{"compound": "D019 SnFe3", "space_group": "P63/mmc, hexagonal", "method": "r2SCAN+DMFT at 600 K with a fixed double counting", "paramagnet's electronic thermal conductivity at 600 K by DMFT [W/(m K)]": 10.1}